Simulation summary

## Pnma LaAsTe (101)/I-42m Cu2CdSiTe4 (001)
r²SCAN+rVV10 with HSE06 band edges results
valence band step from the substrate to the film: 0.130 eV
conduction band step from the substrate to the film: -0.555 eV

## R-3 In6WO12(11-20) on P-3m1 Pr2O2S(01-11)
r²SCAN+rVV10 with HSE06 band edges results
remark: 4f levels left out
valence band step from the substrate to the film: -1.54 eV
conduction band step from the substrate to the film: -1.70 eV

## R-3c InF3(0001) on R-3c RhF3(0001)
r²SCAN+rVV10 with HSE06 band edges results
valence band step from the substrate to the film: -2.95 eV
conduction band step from the substrate to the film: 0.29 eV

## I-42d silver indium telluride (001)/F-43m SiGe (110)
r²SCAN+rVV10 with HSE06 band edges results
valence band step from the substrate to the film: -0.14 eV
conduction band step from the substrate to the film: -0.36 eV

## R-3m CaGa2As2 (10-14)/F-43m boron nitride (110)
r²SCAN+rVV10 with HSE06 band edges results
valence band step from the substrate to the film: 4.66 eV
conduction band step from the substrate to the film: -0.727 eV

## P-3m1 MgCl2(0001) on Pm-3m KHgF3(100), fit 2
r²SCAN+rVV10 with HSE06 band edges results
valence band step from the substrate to the film: -2.82 eV
conduction band step from the substrate to the film: 2.01 eV

## P4/nmm lanthanum copper oxysulfide (101)/R-3c alumina (0001)
r²SCAN+rVV10 with HSE06 band edges results
valence band step from the substrate to the film: 3.60 eV
conduction band step from the substrate to the film: -1.74 eV

## F-43m silicon carbide (110)/P-4m2 CdZnTe2 (112) [zincblende (110)]
r²SCAN+rVV10 with HSE06 band edges results
valence band step from the substrate to the film: -1.10 eV
conduction band step from the substrate to the film: -0.41 eV

## F-43m gallium phosphide (100)/I41/a calcium tungstate (001)
r²SCAN+rVV10 with HSE06 band edges results
valence band step from the substrate to the film: 4.33 eV
conduction band step from the substrate to the film: 0.962 eV

## Pmc21 AlInN2(100) [wurtzite (11-20)] on Fm-3m AgCl(100)
r²SCAN+rVV10 with HSE06 band edges results
valence band step from the substrate to the film: -0.733 eV
conduction band step from the substrate to the film: -0.577 eV

## Fm-3m NaCl(110) on R-3m RbLaO2(10-14)
r²SCAN+rVV10 with HSE06 band edges results
valence band step from the substrate to the film: -1.94 eV
conduction band step from the substrate to the film: -0.000332 eV

## I-42d cadmium tin phosphide (110)/I-42d cadmium tin arsenide (110)
r²SCAN+rVV10 results
remark: not checked against measurements
valence band step from the substrate to the film: -0.29 eV
conduction band step from the substrate to the film: 0.54 eV